V$_{2}$Cr$_{3}$ (I4/mmm) | HSE06 | unit cell volume: 117.6 Å³ | number of atoms in the cell: 10
lithium tetrafluoroborate (LiBF$_{4}$) (Cmcm) | PBEsol+U (remark: doubtful: it relaxed to a cell whose proportions differ from the given one's by over 8%) | unit cell volume: 244.5 Å³ | number of formula units Z: 4 | volume per atom: 10.19 Å³
CaMg$_{3}$Au (P2$_{1}$/m) | r²SCAN | unit-cell volume: 238.7 Å³ | number of atoms in the cell: 10 | volume per atom: 23.87 Å³
La2AgSi (Fm-3m) | PBEsol | cell volume V: 405.6 Å³ | number of formula units Z: 4
Ca$_{2}$MgB$_{2}$O$_{6}$ (C2/m) | PBEsol | volume of the conventional unit cell (22 atoms): 225.7 Å³
Cs$_{2}$MgHg$_{2}$Te$_{4}$ (Ibam) | r²SCAN+rVV10 | unit-cell volume: 1360 Å³ | number of atoms in the cell: 36
ZnB4Sb3 (P1) | r²SCAN+rVV10 | volume of the unit cell (72 atoms): 1358 Å³ | volume per atom: 18.86 Å³
AuNi$_{2}$Sn (Ama2) | PBE | volume of the conventional unit cell: 247.4 Å³ | number of atoms in the cell: 16
Sc$_{4}$As$_{2}$SbSe (P2/m) | PET-OMat-S (machine-learned potential) | cell volume V (8 atoms): 175.0 Å³
Re$_{5}$MnB$_{2}$ (Amm2) | r²SCAN | unit cell volume (16 atoms): 193.1 Å³
HfAg$_{2}$Zn (Fm-3m) | LDA | volume of the unit cell (Z = 4): 259.4 Å³
BaAg$_{2}$Ge$_{2}$ (I4/mmm) | LDA | cell volume V: 213.7 Å³ | number of atoms in the cell: 10 | volume per atom: 21.37 Å³
TiSnSSe$_{3}$ (Pm) | PBE+D3(BJ) | cell volume (6 atoms): 137.4 Å³
Co$_{2}$IrSb$_{6}$ (P-31m) | r²SCAN | cell volume V: 193.8 Å³ | number of atoms in the cell: 9
C$_{3}$H$_{9}$ClGe (P2$_{1}$/m) | rVV10 | cell volume (Z = 2): 303.9 Å³ | volume per atom: 10.85 Å³
Mg2S3O (P21) | MACE-MPA-0 (machine-learned potential) | unit cell volume (Z = 2): 204.6 Å³